DFT results

Mg2Cu3Zn (R-3m) | DFT (r2SCAN) | calculated bandgap energy: 0.0 eV
Nb4AlC2 (P63/mmc) | DFT (r2SCAN) | E_form: -0.5 eV/atom
CeO2(111) (Fm-3m)/BaHI(001) (P4/nmm) | r²SCAN+rVV10 with HSE06 band edges | valence band lineup (CeO2 measured from BaHI): -1.37 eV | conduction band lineup (CeO2 measured from BaHI): -1.39 eV
zinc blende ZnS (F-43m), Ti_{i} diffusion, +1 charge state, unpaired electrons: 3 | hybrid DFT (HSE06) (remark: If the spin changes on the way, to 1 unpaired electrons, the barrier in r2SCAN could be as low as 1.22 eV; If the spin changes on the way, to 1 unpaired electrons, the barrier in HSE06 could be as low as 1.34 eV) | E_m (3D): 1.52 eV
ZnGe2I6 (Pm) | hybrid DFT (HSE06) | calculated lowest direct bandgap: 2.96 eV | calculated E_gap with SO coupling: 2.58 eV
Cu2TiF6 (P-31m) | DFT (PBEsol) (remark: doubtful: the cell is unstable against strain in DFT) | C11: 99.11 GPa | C12: 84.72 GPa | C13: 88.74 GPa | C33: 128.1 GPa | C44: -27.53 GPa
Sn2CSi (R3m) | r²SCAN+rVV10 | volume per atom: 19 A^3/atom
Ca3Sc2(SeO3)6 (R-3c) | DFT (r2SCAN) | conduction-band effective mass: 3.70 m_0
Cs2LiAlCl6 (Fm-3m), under an applied pressure of 1 GPa | PBE0-1/3 | calculated bandgap energy: 6.9 eV
Ba5Sr6 (Immm) | DFT (r2SCAN) | intraband plasma frequency: 1.43 eV | Fermi velocity v_F (rms): 2.53 ×10⁵ m/s | figure of merit ρ_0λ: 65.5 ×10⁻¹⁶ Ω m² | lowest free-carrier plasma energy: 1.10 eV | ω_p,max: 1.58 eV | product of bulk resistivity and mean free path (ρ_0λ) along the optimal axis: 54.9 ×10⁻¹⁶ Ω m²
RbLaO2 (R-3m) | optB88-vdW | conduction-band effective mass: 0.68 m_0
As2Se3 (R-3m), electrons | r²SCAN with spin–orbit coupling (remark: The undoped crystal's own electrons and holes change the coefficient by 10 μV/K or more up to 10¹⁸ per cm³ at 600 K and up to 10¹⁹ at 900 K, and the second set's often at heavier doping and lower temperature too. Those values hang on the gap, and on giving electrons and holes the same relaxation time. r2SCAN usually makes a gap too narrow. HSE06 gives these bands a gap of 0.74 eV) | thermopower at 900 K for a doping level of 1e+18 cm⁻³: -125 uV/K | thermopower at 900 K for a doping level of 1e+19 cm⁻³: -313 uV/K | thermopower at 900 K for a doping level of 1e+20 cm⁻³: -236 uV/K | thermopower at 900 K for a doping level of 1e+21 cm⁻³: -122 uV/K